Compound & Symmetry & Theory & Density ρ [g/cm³] & avg. NN distance r$_{NN}$ [Å] & Lattice parameter a [Å] & Mean W–neighbor distance (16 nearest neighbors) [Å] \\
\hline
cubic WFeCo$_{4}$ & F$\bar{4}$3m & DFT-PBEsol & 11.79 & 2.403 & 6.447 & 2.703 \\